Computed values

| Compound | Symmetry | Functional | Remark | Result |
|---|---|---|---|---|
| Ca₄Zr₄Ge₇O₂₄(CO₄) | P1 | DFT (r2SCAN) | - | total magnetic moment 0.00 μB/formula unit |
| FeNi₃ | Cmmm | PW91 | - | total spin moment per formula unit 4.79 μB |
| KB4C2N3 | Cmcm | DFT (r2SCAN) | - | net moment per formula unit 0.00 μB |
| LiNiGe2O6 | C222 | DFT (r2SCAN) | - | magnetic moment per formula unit 0.00 μB |
| Mn₂PBr | R3m | rev-vdW-DF2 | another spin order may be lower | magnetic moment 1.94 μB/formula unit |
| MgHf₂N₂Se₂ | R-3m | DFT (PBE) | - | magnetic moment 0.00 μB/formula unit |
| CaGdTiNbO₆ | Cc | DFT (r2SCAN) | - | net magnetic moment per formula unit 5.0 μB |
| Pr₅GdO₈ | P3m1 | DFT (r2SCAN) | 4f moments left out | magnetic moment 0.00 μB per formula unit |
| rhodochrosite (MnCO₃) | R-3c | DFT (LDA) | in its own antiferromagnetic order | magnetic moment 0.00 μB/formula unit |
| Li₄MnTe₄ | I-42m | SCAN | another spin order may be lower | total magnetic moment 3.00 μB per formula unit |
| Ti₂WMoCo₈ | P3m1 | DFT (r2SCAN) | doubtful; another spin order may be lower | magnetic moment 11.50 μB per formula unit |
| defect chalcopyrite CdIn2Te4 | I-4 | DFT (r2SCAN) | - | net magnetic moment 0.00 μB per formula unit |
| VWS₃Se | P3m1 | r²SCAN+D3(BJ)+SOC | another spin order may be lower | magnetic moment 0.95 μB/formula unit |
| MnCoFe₄O₈ | F-43m | DFT (PBE) | doubtful | total spin moment 12.00 μB/formula unit |
| KAgFeBr₅ | C2/c | r²SCAN+U+rVV10 | - | total spin moment 0.00 μB per formula unit |
| PbLu₂S₄ | Pnma | DFT (r2SCAN) | - | total spin moment per formula unit 0.00 μB |